Crystal; Space group; Theory; Remark; Result
gadolinium zirconate (Gd2Zr2O7); C2/m, monoclinic; DFT-PBEsol; -; unit cell volume (Z = 2) 363.8 Å³
CsLa2CuSe6; C2/m; r2SCAN+rVV10; -; unit cell volume (40 atoms) 1186 Å³
hexagonal InGaO3; P63/mmc, hexagonal; DFT-HSE06; -; "unit cell volume (Z = 2) 114.8 Å³; volume per atom 11.48 Å³"
Mo3 N4; Cmc21, orthorhombic; DFT-r2SCAN; -; "unit cell volume 301.8 Å³; number of formula units Z 4"
As4 C5 Ti7; R-3m, rhombohedral; DFT-r2SCAN; -; "unit cell volume (hexagonal axes) 683.0 Å³; number of atoms in the cell 48"
Bi2SnO5; C2/c; DFT-r2SCAN; -; "unit cell volume 480.0 Å³; number of formula units Z 4"
AgSn4; Ccce; mBEEF; -; "unit cell volume 504.4 Å³; number of formula units Z 4"
cristobalite-type germanium dioxide; P41212, tetragonal; LAK; -; "unit cell volume (Z = 4) 178.0 Å³; volume per atom 14.83 Å³"
C1 N1; Pnnm, orthorhombic; DFT-r2SCAN; -; "unit cell volume 49.33 Å³; number of atoms in the cell 8; volume per atom 6.167 Å³"
I1 Te3 Zr2; Pm, monoclinic; r2SCAN+rVV10; -; "unit cell volume (Z = 1) 187.7 Å³; volume per atom 31.29 Å³"
BaCaBeSb2; Cmc21; PET-OMat-S (machine-learned potential); -; "unit cell volume 607.0 Å³; number of atoms in the cell 20; volume per atom 30.35 Å³"
Fe1 Mn1 O3; R-3, rhombohedral; DFT-r2SCAN; -; "unit cell volume (hexagonal axes) 294.9 Å³; number of atoms in the cell 30"
C4 Ta1 Ti2 V3; C2, monoclinic; r2SCAN+SOC; -; "unit cell volume 230.0 Å³; number of formula units Z 2; volume per atom 11.50 Å³"
Ru3 Sn7; Im-3m, cubic; HSE06+D3; -; "unit cell volume 781.6 Å³; number of formula units Z 4"
Sr2SnGeP4; I-4; DFT-PBEsol; -; "unit cell volume 402.3 Å³; number of atoms in the cell 16"
Au4 Pd5; C2/m, monoclinic; DFT-PBEsol; -; "unit cell volume 280.6 Å³; number of formula units Z 2"
Ba1 Ge1 O4 Sr1; Pnma, orthorhombic; DFT-r2SCAN; -; "unit cell volume 440.2 Å³; number of atoms in the cell 28"
As1 Ga3 P2; Pmn21, orthorhombic; GFN1-xTB (tight binding); -; "unit cell volume 275.7 Å³; number of formula units Z 2; volume per atom 22.97 Å³"
Li2CuZn2; R-3m; DFT-r2SCAN; -; "unit cell volume (hexagonal axes) 197.7 Å³; number of formula units Z 3"
FeNi; I41/amd; DFT-r2SCAN; -; "unit cell volume 90.16 Å³; number of formula units Z 4; volume per atom 11.27 Å³"
fluorite-type strontium fluoride; -; DFT-r2SCAN; -; unit cell volume (Z = 4) 193.0 Å³
Ga1 Gd2 Ge1 Ni8; Immm, orthorhombic; PET-OMat-S (machine-learned potential); -; "unit cell volume 341.4 Å³; number of atoms in the cell 24"
TaNb3O8; Cmmm; DFT-r2SCAN; doubtful: this method may have relaxed the cell to another structure than the given one; "unit cell volume 283.4 Å³; number of atoms in the cell 24; volume per atom 11.81 Å³"
MgGa2S4; Imma; DFT-r2SCAN; -; "unit cell volume 534.5 Å³; number of formula units Z 4"